First-principles data

DFT (r2SCAN) predicts that Ti3ZrSb2P2 (#156) has an interband contribution to ε_2 at 3 eV of 20 and an interband contribution to ε_2 at 5 eV of 8.2.

r2SCAN with HSE06 band edges gives O vacancy in SrCa3O4 (Pm-3m) (site 3d at 0.5 0 0, in the growth that favours it most) (remark: further charges may be stable) a formation energy in the +2 charge state with the Fermi level at the valence band maximum of -4.82 eV, a formation energy in the +1 charge state with the Fermi level at the valence band maximum of -2.72 eV and a formation energy in the 0 charge state with the Fermi level at the valence band maximum of 1.13 eV.

DFT (r2SCAN) gives wurtzite-derived Mg2SbN3(100) surface (top layer Mg, then N, from the bulk band edges) a surface IP of 5.02 eV.

DFT (r2SCAN) predicts that CaLa8Rh4 (C2/m) has a NN La–Rh separation of 2.85 Å and a NN Ca–La separation of 4.11 Å.

hybrid DFT (HSE06) gives NpTl3Li2F9 (#164) a calculated E_g^dir of 3.79 eV.

DFT (r2SCAN) gives Cd2Gd (#191) a bulk resistivity times mean free path along the axis where the product is largest of 18.2 ×10⁻¹⁶ Ω m² and a current spin polarization of 7 %.

r2SCAN+U predicts that VRuAl2O6 (#155) (remark: the magnetic order is undecided) has a magnetization M of 0.10 Bohr magnetons per atom.

PET-OMat-S (machine-learned potential) gives MnOsAl (P4/nmm) (+1% uniaxial strain along [100]) a cell volume per atom of 12.9 Å^3/atom.